Computed values

compound & space group & method & result \\
\hline
CaNiCuAs2 & I-4m2 & r2SCAN & electric field gradient (EFG) V_zz at arsenic nuclei 16.7 ×10²¹ V/m²; As-site field-gradient asymmetry parameter 0.06; abs(C_Q) for As 126 MHz; maximum arsenic nuclear quadrupole resonance (NQR) frequency 62.9 MHz \\
CaP2O6 & No. 15 & r2SCAN & electric field gradient (EFG) V_zz at calcium nuclei 2.79 ×10²¹ V/m²; Ca-site field-gradient asymmetry parameter 0.60; abs(C_Q) for Ca 2.75 MHz; maximum calcium nuclear quadrupole resonance (NQR) frequency 0.567 MHz; electric field gradient (EFG) V_zz at phosphorus nuclei -7.69 ×10²¹ V/m²; P-site field-gradient asymmetry parameter 0.34 \\
NaCrSnSe4 & Pm & r2SCAN+rVV10 & electric field gradient (EFG) V_zz at sodium nuclei -0.44 ×10²¹ V/m²; Na-site field-gradient asymmetry parameter 0.69; abs(C_Q) for Na 1.11 MHz; maximum sodium nuclear quadrupole resonance (NQR) frequency 0.598 MHz; electric field gradient (EFG) V_zz at chromium nuclei -0.69 ×10²¹ V/m²; Cr-site field-gradient asymmetry parameter 0.55 \\
YFeC2 & Amm2 & r2SCAN & electric field gradient (EFG) V_zz at yttrium nuclei -1.35 ×10²¹ V/m²; Y-site field-gradient asymmetry parameter 0.84; electric field gradient (EFG) V_zz at iron nuclei -4.10 ×10²¹ V/m²; Fe-site field-gradient asymmetry parameter 0.46; electric field gradient (EFG) V_zz at carbon nuclei 2.19 ×10²¹ V/m²; C-site field-gradient asymmetry parameter 0.54 \\
Ba2Pd3In & R-3m & r2SCAN & electric field gradient (EFG) V_zz at barium nuclei 4.39 ×10²¹ V/m²; Ba-site field-gradient asymmetry parameter 0.00; abs(C_Q) for Ba 25.0 MHz; maximum barium nuclear quadrupole resonance (NQR) frequency 12.5 MHz; electric field gradient (EFG) V_zz at palladium nuclei -8.20 ×10²¹ V/m²; Pd-site field-gradient asymmetry parameter 0.43 \\
Zr3Rh2AuZn3 & P-62m & r2SCAN & electric field gradient (EFG) V_zz at zinc nuclei 2.90 ×10²¹ V/m²; Zn-site field-gradient asymmetry parameter 0.75; abs(C_Q) for Zn 8.54 MHz; maximum zinc nuclear quadrupole resonance (NQR) frequency 2.36 MHz \\
Ca3Ni6PdB2 & No. 166 & r2SCAN & electric field gradient (EFG) V_zz at nickel nuclei -2.66 ×10²¹ V/m²; Ni-site field-gradient asymmetry parameter 0.75; abs(C_Q) for Ni 10.4 MHz; maximum nickel nuclear quadrupole resonance (NQR) frequency 5.68 MHz; electric field gradient (EFG) V_zz at palladium nuclei -14.8 ×10²¹ V/m²; Pd-site field-gradient asymmetry parameter 0.00 \\
Y2Au3ZnAl4 & No. 115 & r2SCAN & electric field gradient (EFG) V_zz at yttrium nuclei 4.20 ×10²¹ V/m²; Y-site field-gradient asymmetry parameter 0.05; electric field gradient (EFG) V_zz at zinc nuclei -3.69 ×10²¹ V/m²; Zn-site field-gradient asymmetry parameter 0.00; abs(C_Q) for Zn 10.9 MHz; maximum zinc nuclear quadrupole resonance (NQR) frequency 3.27 MHz \\